SiBrCl (space group Cc) / r2SCAN+rVV10 / minimum silicon–chlorine bond distance d_min 2.05 Å / minimum silicon–bromine bond distance d_min 2.21 Å
BaEr2Se4 (space group Pnma) / r2SCAN+rVV10 / shear modulus of elasticity 32.3 GPa / modulus of elasticity in tension 82.1 GPa / Poisson's ratio σ 0.27 / D_calc 6.68 g cm⁻³ / bulk modulus 59.3 GPa / universal anisotropic index 0.09; vs measured: density 6.48 g/cm³ (CaFe2O4 type, pycnometric)
C12H16O2 (space group P2_1/c) / r2SCAN+rVV10 / main component Vzz of the EFG tensor at O -17.2 ×10²¹ V/m² / asymmetry parameter of the electric field gradient at O 0.23 / unsigned quadrupole coupling constant (QCC) of O 10.7 MHz / highest pure quadrupole resonance frequency of oxygen 3.17 MHz
MgNi4Ag (space group F-43m) / DFT-r2SCAN / Ni 3d PDOS at EF (states/eV/Ni atom) 0.75 / Ag 4d PDOS at EF (states/eV/Ag atom) 0.044